Calculated properties

Q: What does r2SCAN give for Tb6Zr6N11 [Cm] (remark: 4f moments left out)?
A: The magnetic moment is 0.00 μB/formula unit.

Q: What does LDA (VWN) give for VTe2 [P-6m2] (remark: other calculations of this phase find no net moment)?
A: The magnetic moment is 0.87 μB/formula unit.

Q: What does r2SCAN+rVV10 give for ZrWO5 [Cc]?
A: The magnetic moment is 0.00 μB/formula unit.

Q: What does r2SCAN give for ScMnP [P-62m]?
A: The magnetic moment is 2.90 μB/formula unit.

Task: estimate the TPSSh result for CuTa2O6 [P-42_1m] (remark: another spin order may be lower).
Answer: magnetic moment 1.00 μB/formula unit

Task: estimate the r2SCAN result for Co4Ni4Pd [I4/mmm].
Answer: magnetic moment 10.6 μB/formula unit

Q: What does r2SCAN give for Sr5InAl5 [P-6m2]?
A: The magnetic moment is 0.00 μB/formula unit.

Q: What does r2SCAN give for W2B [I4/mcm]?
A: The magnetic moment is 0.00 μB/formula unit.

Task: estimate the r2SCAN result for Cr4Al8Si3 [P-1].
Answer: magnetic moment 0.00 μB/formula unit

Task: estimate the r2SCAN result for Sc4ZrO [R-3m].
Answer: magnetic moment 0.00 μB/formula unit

Task: estimate the HSE06 result for PdSe2 [C2/c].
Answer: magnetic moment 0.00 μB/formula unit

Task: estimate the HSE06 result for CsTl2GaF6 [F-43m].
Answer: magnetic moment 0.00 μB/formula unit

Task: estimate the r2SCAN result for YSc2O4 [Pm].
Answer: magnetic moment 0.16 μB/formula unit

Q: What does LDA give for VSn2S2Se4 [Cm] (remark: another spin order may be lower)?
A: The magnetic moment is 0.84 μB/formula unit.

Q: What does BEEF-vdW give for Gd2TaNbO8 [P2] (remark: another spin order may be lower)?
A: The magnetic moment is 14.00 μB/formula unit.

Q: What does r2SCAN give for Co4RuGa5 [P4/mmm]?
A: The magnetic moment is 0.00 μB/formula unit.

Q: What does r2SCAN give for NaCl-type LaO?
A: The magnetic moment is 0.00 μB/formula unit.

Task: estimate the PBEsol+SOC result for Mn2HfWO8 [Cmmm] (remark: other calculations of this phase find no net moment).
Answer: magnetic moment 7.99 μB/formula unit

Q: What does r2SCAN give for Re2NiOs [Cmcm]?
A: The magnetic moment is 0.00 μB/formula unit.

Q: What does HSE06 give for MnTiSb2 [P-3m1]?
A: The magnetic moment is 4.80 μB/formula unit.

Task: estimate the r2SCAN result for CaFe2As2 [I4/mmm].
Answer: magnetic moment 0.00 μB/formula unit

Task: estimate the r2SCAN result for Cd2SnGeAs4 [I-4].
Answer: magnetic moment 0.00 μB/formula unit

Q: What does r2SCAN give for Mg2Al [P6_3/mmc]?
A: The magnetic moment is 0.00 μB/formula unit.

Task: estimate the WC result for FeTe [Cmcm] (remark: not the ground state).
Answer: magnetic moment 0.00 μB/formula unit

Task: estimate the r2SCAN result for Ca2SmIr2 [C2/m] (remark: 4f moments left out).
Answer: magnetic moment 0.00 μB/formula unit

Task: estimate the r2SCAN result for TlAg2AsS4 [I-42m].
Answer: magnetic moment 0.00 μB/formula unit

Q: What does r2SCAN give for MgCo2Ni2Ga3 [P4/nmm]?
A: The magnetic moment is 0.00 μB/formula unit.

Q: What does r2SCAN give for Li3Ca4Y2Al9 [R-3m]?
A: The magnetic moment is 0.00 μB/formula unit.

Q: What does r2SCAN give for NaMnAs [P4/nmm]?
A: The magnetic moment is 0.00 μB/formula unit.

Task: estimate the LDA result for Cu2InNiF8 [Cmmm] (remark: doubtful: the cells may be in different spin or electronic states, so their differences needn't come from the stated change; another spin order may be lower).
Answer: magnetic moment 3.0 μB/formula unit

Q: What does r2SCAN+U give for CoGaGeO5 [P2_1/c]?
A: The magnetic moment is 0.00 μB/formula unit.

Task: estimate the PBEsol result for Cs2MnBr6 [Fm-3m] (remark: other calculations of this phase find no net moment).
Answer: magnetic moment 3.00 μB/formula unit